DFT results

DFT-r2SCAN gives Ca3Ga4O9 (space group Cmm2) a longitudinal e$_{max}$ of 0.33 C/m², a highest longitudinal piezoelectric charge constant d of 3.5 pC/N, a largest shear piezoelectric strain coefficient of 8.6 pC/N, a magnitude of d$_{h}$ of 1.4 pC/N, a highest longitudinal piezoelectric coefficient g of 38.3 mV m/N and a maximum thickness-mode electromechanical coupling coefficient k_t² of 0.8 %. r2SCAN+U and HSE06 gives BaCuCoF$_{6}$ (space group C2, monoclinic) a longitudinal e$_{max}$ of 0.48 C/m², a magnitude of d$_{h}$ of 3.8 pC/N, a maximum thickness-mode electromechanical coupling coefficient k_t² of 4.4 % and a thin-film piezo coefficient e31f (max.) of 0.79 C/m². DFT-r2SCAN predicts that V$_{2}$Fe$_{3}$Ge$_{2}$ (space group R3m, rhombohedral) has a longitudinal e$_{max}$ of 2.36 C/m², a highest longitudinal piezoelectric charge constant d of 9.7 pC/N, a largest shear piezoelectric strain coefficient of 17.9 pC/N, a magnitude of d$_{h}$ of 0.3 pC/N, a highest longitudinal piezoelectric coefficient g of 13.5 mV m/N and a maximum thickness-mode electromechanical coupling coefficient k_t² of 2.0 %. DFT-r2SCAN predicts that TlVO$_{2}$(SO$_{4}$)·3H$_{2}$O (space group P2$_{1}$, monoclinic) has a longitudinal e$_{max}$ of 0.30 C/m², a highest longitudinal piezoelectric charge constant d of 6.8 pC/N, a largest shear piezoelectric strain coefficient of 11.8 pC/N, a magnitude of d$_{h}$ of 6.2 pC/N, a highest longitudinal piezoelectric coefficient g of 84.4 mV m/N and a maximum thickness-mode electromechanical coupling coefficient k_t² of 2.3 %. DFT-r2SCAN gives VIrSn (space group F$\bar{4}$3m, cubic) a longitudinal e$_{max}$ of 2.32 C/m², a highest longitudinal piezoelectric charge constant d of 20.4 pC/N, a largest shear piezoelectric strain coefficient of 35.3 pC/N, a magnitude of d$_{h}$ of 0.0 pC/N, a highest longitudinal piezoelectric coefficient g of 44.2 mV m/N and a maximum thickness-mode electromechanical coupling coefficient k_t² of 5.1 %. r2SCAN+U and HSE06 predicts that FeScIn$_{2}$O$_{6}$ (space group R3, rhombohedral) has a longitudinal e$_{max}$ of 1.16 C/m², a highest longitudinal piezoelectric charge constant d of 5.6 pC/N, a largest shear piezoelectric strain coefficient of 5.9 pC/N, a magnitude of d$_{h}$ of 3.8 pC/N, a highest longitudinal piezoelectric coefficient g of 33.3 mV m/N and a maximum thickness-mode electromechanical coupling coefficient k_t² of 3.3 %. DFT-r2SCAN predicts that KMgP$_{3}$O$_{9}$ (space group P$\bar{6}$c2, hexagonal) has a longitudinal e$_{max}$ of 0.06 C/m², a highest longitudinal piezoelectric charge constant d of 0.6 pC/N, a largest shear piezoelectric strain coefficient of 1.2 pC/N, a magnitude of d$_{h}$ of 0.0 pC/N, a highest longitudinal piezoelectric coefficient g of 13.1 mV m/N and a maximum thickness-mode electromechanical coupling coefficient k_t² of 0.1 %. DFT-r2SCAN gives CuAu$_{2}$PS$_{4}$ (space group P1, triclinic) a longitudinal e$_{max}$ of 0.82 C/m², a highest longitudinal piezoelectric charge constant d of 14.1 pC/N, a largest shear piezoelectric strain coefficient of 19.5 pC/N, a magnitude of d$_{h}$ of 13.0 pC/N, a highest longitudinal piezoelectric coefficient g of 134 mV m/N and a maximum thickness-mode electromechanical coupling coefficient k_t² of 9.0 %. r2SCAN+U and HSE06 predicts that Ni$_{2}$MnSnO$_{6}$ (space group R3, rhombohedral) has a longitudinal e$_{max}$ of 0.48 C/m², a highest longitudinal piezoelectric charge constant d of 2.2 pC/N, a largest shear piezoelectric strain coefficient of 4.4 pC/N, a magnitude of d$_{h}$ of 0.2 pC/N, a highest longitudinal piezoelectric coefficient g of 19.9 mV m/N and a maximum thickness-mode electromechanical coupling coefficient k_t² of 0.6 %. DFT-r2SCAN gives Ag$_{2}$SiP$_{2}$ (space group I$\bar{4}$2d, tetragonal) a longitudinal e$_{max}$ of 0.15 C/m², a highest longitudinal piezoelectric charge constant d of 2.5 pC/N, a largest shear piezoelectric strain coefficient of 10.0 pC/N, a magnitude of d$_{h}$ of 0.0 pC/N, a highest longitudinal piezoelectric coefficient g of 19.6 mV m/N and a maximum thickness-mode electromechanical coupling coefficient k_t² of 0.1 %.